DFT results

HSE06 + spin-orbit coupling gives electrons in scheelite-type LuVO4 [I41/a] a thermoelectric power at 600 K and a carrier density of 1e+18 cm⁻³ of -722 μV K⁻¹, a thermoelectric power at 600 K and a carrier density of 1e+19 cm⁻³ of -524 μV K⁻¹, a thermoelectric power at 600 K and a carrier density of 1e+20 cm⁻³ of -328 μV K⁻¹ and a thermoelectric power at 600 K and a carrier density of 1e+21 cm⁻³ of -159 μV K⁻¹.
HSE06 + spin-orbit coupling gives electrons as charge carriers in Na2 O6 Si2 Zn1 [Fdd2] a thermoelectric power at 600 K and a carrier density of 1e+18 cm⁻³ of -487 μV K⁻¹, a thermoelectric power at 600 K and a carrier density of 1e+19 cm⁻³ of -292 μV K⁻¹ and a thermoelectric power at 600 K and a carrier density of 1e+20 cm⁻³ of -120 μV K⁻¹.
HSE06 + spin-orbit coupling gives electrons as charge carriers in Cd1 Hg2 Se2 Te1 [Cmc21] a thermoelectric power at 600 K and a carrier density of 1e+18 cm⁻³ of -185 μV K⁻¹ and a thermoelectric power at 600 K and a carrier density of 1e+19 cm⁻³ of -78 μV K⁻¹.
r2SCAN + spin-orbit coupling predicts that electrons as charge carriers in CdCON2H4Cl2 [P-1] has a thermoelectric power at 600 K and a carrier density of 1e+18 cm⁻³ of -521 μV K⁻¹, a thermoelectric power at 600 K and a carrier density of 1e+19 cm⁻³ of -324 μV K⁻¹, a thermoelectric power at 600 K and a carrier density of 1e+20 cm⁻³ of -145 μV K⁻¹ and a thermoelectric power at 600 K and a carrier density of 1e+21 cm⁻³ of -29 μV K⁻¹.